First-principles data

According to MEAM (force field), MnFeNi2 (space group Pmmm, orthorhombic) has a cell volume (Z = 1) of 46.40 Å³ and a volume per atom of 11.60 Å³.
At the r2SCAN level, PtTeSe (space group Pmn21) shows a cell volume (6 atoms) of 140.6 Å³ and a volume per atom of 23.43 Å³.
According to r2SCAN+U, Cs2CuFeF6 (space group Fm-3m, cubic) has a cell volume (Z = 4) of 632.0 Å³.
According to r2SCAN, LaTiO2N (space group I2_12_12_1, orthorhombic) has a cell volume (Z = 4) of 245.8 Å³.